Calculated properties

MACE-MPA-0 (machine-learned potential) gives CrAu2 (space group I4/mmm) a cell volume V of 103.8 Å³ and a number of atoms in the cell of 6.
LDA predicts that Ni6SbS2 (space group I4mm) has a unit cell volume of 225.1 Å³ and a number of formula units Z of 2.
rVV10 predicts that α-Sr3(PO4)2 (space group R-3m) has a unit cell volume (hexagonal axes) of 510.1 Å³ and a number of atoms in the cell of 39.
r2SCAN+rVV10 gives Re3Te4Cl (space group P-1) a unit-cell volume of 406.6 Å³, a number of atoms in the cell of 16 and a volume per atom of 25.41 Å³.